crystal & space group & method & remark & ΔE$_{f}$ [eV per atom] & experiment \\
\hline
Cl$_{6}$CrTiTl & C2/c & r²SCAN+U+rVV10 & - & -1.54 & - \\
BaCdAl2Si & Imm2 & SCAN & doubtful: it includes the strain energy of another functional's geometry & -0.29 & - \\
Al$_{5}$Ge$_{4}$Rh$_{2}$Y$_{6}$Zn & Amm2 & PBEsol & - & -0.91 & - \\
AlCdSbSe & R3m & HSE06+D3 & - & -0.46 & - \\
Ca$_{3}$Rh$_{4}$Sn$_{13}$ & Pm$\bar{3}$n & r2SCAN & - & -0.49 & - \\
C$_{15}$H$_{6}$BrNO$_{3}$ & P$\bar{1}$ & r²SCAN+rVV10 & - & -0.11 & - \\
Zr22TaNbO24N16 & Pm & r²SCANh & - & -2.84 & - \\
ordered BeSe$_{0.5}$S$_{0.5}$ & P6$_{3}$mc & HSE06 & - & -1.05 & - \\
Al$_{3}$C$_{3}$Hf$_{2}$W$_{4}$ & C2/c & r2SCAN & - & -0.38 & - \\
Fe$_{4}$MnSi$_{3}$ & Amm2 & r2SCAN & - & -0.27 & - \\
Ag$_{2}$S$_{2}$Sr & P$\bar{3}$m1 & PET-OMAD-S (machine-learned potential) & - & -0.92 & - \\
Bi$_{2}$N & I4$_{1}$/amd & BEEF-vdW & - & 0.67 & - \\
ScTe$_{5}$ & P$\bar{1}$ & r2SCAN & - & -0.48 & - \\
UPSe & P4/nmm & PBEsol & - & -0.95 & - \\
BaRu6O12 & P4/n & r2SCAN & - & -1.37 & - \\
Tl2U3MoO12 & C2/m & r²SCAN+U & - & -2.59 & - \\
UCm$_{4}$O$_{10}$ & I4/m & r2SCAN & - & -3.36 & - \\
Al$_{6}$C$_{2}$Mn$_{3}$ & I4/mmm & r2SCAN & - & -0.14 & - \\
Cd$_{3}$S$_{2}$Te$_{2}$Zn & Pmm2 & WC & doubtful: it includes the strain energy of another functional's geometry & -0.48 & - \\
Cl$_{6}$GeSbTl & P312 & PET-OMat-S (machine-learned potential) & - & -1.08 & - \\
CsAg2YCl6 & R-3 & r2SCAN & - & -1.79 & - \\
Sr4AgAu3P2Sb2 & Imm2 & r2SCAN & - & -0.95 & - \\
TiO(SO$_{4}$) (titanyl sulfate) & Pna2$_{1}$ & r2SCAN & - & -2.22 & TiO(SO4) (phase not stated): formation enthalpy -1637 kJ/mol (298 K) \\
pyrite-type rhodium diselenide & - & optB86b-vdW & - & -0.42 & - \\